Calculations on C7H4Cl2O (space group P2_1) with r2SCAN+D3(BJ) yield a cell volume V (28 atoms) of 342.4 Å³.
Calculations on BaAg2InSn (space group I-4m2) with PET-MAD-S 1.6 (machine-learned potential) yield a cell volume V (Z = 2) of 272.9 Å³.
Calculations on K4Na3AgO4 (space group I-42m) with r2SCAN yield a cell volume V (24 atoms) of 395.3 Å³.
With r2SCAN, we obtain for EuMgPb (space group Pnma) a cell volume V of 349.6 Å³, a number of atoms in the cell of 12 and a volume per atom of 29.13 Å³.
Calculations on Mg2Cu (space group Fddd) with revPBE yield a cell volume V (48 atoms) of 899.5 Å³ and a volume per atom of 18.74 Å³.
Calculations on ScMg3Ag4 (space group P4/mmm) with r2SCAN yield a cell volume V (Z = 1) of 148.6 Å³.
Calculations on AmCm3V4O16 (space group C222) with r2SCAN yield a cell volume V of 684.5 Å³ and a number of atoms in the cell of 48.
Calculations on CeOsSi3 (space group I4mm) with r2SCAN yield a cell volume V (10 atoms) of 175.6 Å³.
Calculations on Pd (space group Fm-3m) with SevenNet-l3i5 (machine-learned potential) yield a cell volume V of 61.85 Å³, a number of atoms in the cell of 4 and a volume per atom of 15.46 Å³.
Calculations on In4AsP3 (space group Amm2) with B3LYP yield a cell volume V of 440.3 Å³, a number of formula units Z of 2 and a volume per atom of 27.52 Å³.
With PBEsol, we obtain for CeNi2Ge2 (space group I4/mmm) a cell volume V of 160.3 Å³, a number of formula units Z of 2 and a volume per atom of 16.03 Å³.
With r2SCAN+D4, we obtain for TaSe2 (tantalum diselenide) (space group P-62c) a cell volume V (42 atoms) of 987.8 Å³ and a volume per atom of 23.52 Å³.
Calculations on AlB2N2P (space group I-4m2) with PBEsol yield a cell volume V of 111.7 Å³, a number of atoms in the cell of 12 and a volume per atom of 9.306 Å³.
With r2SCAN, we obtain for K3VO4 (potassium orthovanadate) (space group I-42m) a cell volume V of 321.4 Å³ and a number of formula units Z of 2.
With r2SCAN, we obtain for Nb4GaC2 (space group P6_3/mmc) a cell volume V of 200.1 Å³ and a number of formula units Z of 2.
With HSE06+D3, we obtain for 1T-tin diselenide (space group P-3m1) a cell volume V of 73.95 Å³ and a number of formula units Z of 1.